Computed values

## SrLa₅As₆ [C2/m]
r²SCAN+rVV10 results
energy above hull: 46 meV/atom
cohesive energy: 5.15 eV/atom
states at Fermi level: 0.57 per eV per atom
unenhanced Sommerfeld coefficient: 16.2 mJ/(mol K²)
density: 5.74 g/cm³

## SrSb₂ [Cmm2]
r²SCAN+rVV10 results
energy above hull: 18 meV/atom
cohesive energy: 3.31 eV/atom
states at Fermi level: 0.21 per eV per atom
unenhanced Sommerfeld coefficient: 1.50 mJ/(mol K²)
density: 5.79 g/cm³
formation energy with spin-orbit coupling: -0.802 eV/atom

## V2Os2Al [I4/mmm]
r²SCAN results
energy above hull: 0.0 meV/atom
cohesive energy: 6.41 eV/atom
states at Fermi level: 0.27 per eV per atom
unenhanced Sommerfeld coefficient: 3.20 mJ/(mol K²)
density: 12.6 g/cm³
formation energy with spin-orbit coupling: -0.556 eV/atom

## LuNiZn₄ [P6̄m2]
r²SCAN results
energy above hull: 11 meV/atom
cohesive energy: 2.83 eV/atom
states at Fermi level: 0.45 per eV per atom
unenhanced Sommerfeld coefficient: 6.42 mJ/(mol K²)
density: 8.97 g/cm³

## Ni₂Se₃ [R3̄]
PBEsol+DMFT results
electronic heat capacity coefficient γ: 9.195 mJ/(mol K²)

## CrRuTe₃ [Pm]
PET-OMat, harmonic, at constant volume, on a structure that the potential relaxed and DFT didn't results
harmonic heat capacity at 298 K by a learned potential: 119.5 J/(mol K)

## Ca₃Ag₁₁ [Immm]
r²SCAN results
energy above hull: 40 meV/atom
cohesive energy: 2.87 eV/atom
states at Fermi level: 0.32 per eV per atom
unenhanced Sommerfeld coefficient: 10.6 mJ/(mol K²)
density: 7.26 g/cm³

## CaPtPdGe₂ [I4̄m2]
PBEsol+DMFT results
electronic heat capacity coefficient γ: 5.855 mJ/(mol K²)